{"formula": "tetragonal CdHg2MgSe4", "sg": "No. 121", "xc": "r2SCAN's bands fitted to HSE06's (with spin-orbit coupling)", "band gap of the bands used, in HSE06 with spin-orbit coupling [eV]": 1.03}
{"formula": "monoclinic AlInNa2Ge4", "sg": "No. 9", "case": "temperature: 900, bands: hse06, carriers: electrons, doping: 19", "xc": "r2SCAN's bands fitted to HSE06's (with spin-orbit coupling)", "band gap of the bands used, in HSE06 with spin-orbit coupling [eV]": 0.75}